| Compound | Symmetry | Case | Theory | MLIP-BTE ⟨κ$_{lat}$⟩ at 300 K [W/m-K] | Highest principal lattice thermal conductivity at 300 K from the Peierls–Boltzmann equation with a machine-learned force field [W/m-K] | Boltzmann-transport lattice thermal conductivity κ$_l$ along the poorest-conducting direction at 300 K from a machine-learned force field [W/m-K] | κ$_L$ anisotropy (max/min) at 300 K from the phonon BTE with an ML potential | Direction-averaged LTC in the isotopically pure limit at 300 K (MLP-based phonon BTE) [W/m-K] | Average phonon broadening relative to mode frequency at 300 K from the BTE with a machine-learning force field [%] | lab value |
|---|---|---|---|---|---|---|---|---|---|---|
| Sn | Fd$\bar{3}$m, #227 | temperature: 300 | Boltzmann equation in PET-MAD, on a structure that the potential relaxed and DFT didn't | 18.40 | 18.40 | 18.40 | 1.00 | 19.51 | 0.96 | Sn (tetragonal, I41/amd): thermal conductivity 0.64 W/(cm K), or 64 W/(m K) (298 K) |
| MgCd3S4 | P-43m | temperature: 300 | Boltzmann equation in PET-MAD, on a structure that the potential relaxed and DFT didn't | 8.71 | 8.71 | 8.71 | 1.00 | 8.94 | 1.75 | - |
| CdInGaGeN4 | Pc | temperature: 300 | Boltzmann equation in PET-MAD, on a structure that the potential relaxed and DFT didn't | 32.25 | 33.40 | 31.24 | 1.07 | 33.58 | 0.49 | - |